## SrRh2Bi2 intermetallic in P2_1/m
r2SCAN results
elastic modulus c44: 19.8 GPa
elastic modulus c55: 22.5 GPa
elastic modulus c66: 6.9 GPa
elastic modulus c15: 4.9 GPa
elastic modulus c25: -4.3 GPa
elastic modulus c35: -0.3 GPa

## In3AlP4 in P-43m, (210) surface, ending in P over 2 In, from the bulk band edges
HSE06 results
VBM depth below vacuum: 5.18 eV

## Al-Hf-Si-O-N glass (cation ratio Al:Hf:Si = 58:25:17, N/(N+O) = 0.19)
r²SCAN+rVV10 results
remark: a learned potential made the glass
density: 5.067 g cm⁻³
elastic modulus (E): 163.614 GPa
average cation CN: 4.826
mean bond length ⟨d⟩: 1.898 Å
formation energy per atom: -2.892 eV per atom

## silver gallium ditelluride (AgGaTe2) in P-4m2
r²SCAN+rVV10 results
mean Ag Bader volume: 24.8 Å³
mean Ga Bader volume: 18.5 Å³
mean Te Bader volume: 38.7 Å³

## MgAuGa intermetallic in F-43m
HISS results
lowest ω_opt(Γ) (< 0 if imaginary): 128.7 cm^-1

## aluminium diboride (AlB2) in P6/mmm, (10-11) surface plane, outermost layer B, subsurface Al
r2SCAN results
surface formation energy: 1.53 J m⁻²

## high-barium disilicate, substitutional carbon impurity at the oxygen site, Wyckoff site 8f, x = 0.24, y = 0.44, z = 0.78
r²SCAN with HSE06 band edges results
zero-phonon energy for electron capture at a centre of charge +1: 3.31 eV
classical barrier height E_b for radiationless electron capture at defect charge +1: 0.00 eV

## yttrium titanium germanide YTi6Ge4 in R-3m
r2SCAN results
worst-axis ρ_0λ: 38.5 ×10⁻¹⁶ Ω m²
spin polarization of the current: -22 %

## rubidium lanthanum neptunium selenide Rb3La2NpSe6 in C2/m
r²SCAN+rVV10 results
conduction-band effective mass along b: 0.52 m_0
electron m* (∥ a): 0.53 m_0
m_e* (⊥ ab): 0.72 m_0

## zirconium palladium silicide Zr2PdSi2 in Immm, external pressure of 4.5 GPa
r2SCAN results
longest Pd–X distance (X = first-shell neighbor): 2.416 Å
(V − V_0)/V_0: -2.614 %

## lanthanum scandium borate (LaSc3(BO3)4) in C2/c, (001) surface plane, outermost layer O, subsurface O and B, from the bulk band edges
r2SCAN results
surface electron affinity χ: 2.09 eV

## magnesium zinc telluride MgZnTe2 in Pmn2_1, electrons
r²SCAN+SOC results
Seebeck coefficient α for a doping density of 1e+18/cm³ at 300 K: -263 uV/K
Seebeck coefficient α for a doping density of 1e+19/cm³ at 300 K: -100 uV/K
Seebeck coefficient α for a doping density of 1e+20/cm³ at 300 K: -53 uV/K

## YSc5Ir6 intermetallic in Cmmm
r2SCAN results
Fermi-level DOS projected onto Y 4d orbitals (per eV per Y atom): 0.099
Fermi-level DOS projected onto Sc 3d orbitals (per eV per Sc atom): 0.099
Fermi-level DOS projected onto Ir 5d orbitals (per eV per Ir atom): 0.32

## Sr2WN3 in P-1
HSE06+SOC results
intrinsic electrical conductivity divided by the relaxation time at 900 K: 0.00037 ×10¹⁸ per Ω m s

## platinum boride Pt6B in Fddd
r2SCAN results
reflectance at a wavelength of 450 nm: 57 %
reflectance at a wavelength of 550 nm: 64 %
reflectance at a wavelength of 633 nm: 68 %
reflectance at a wavelength of 650 nm: 69 %

## LiIn2S3I in Cm
r²SCAN+rVV10 results
volume per atom: 26.8 Å3/atom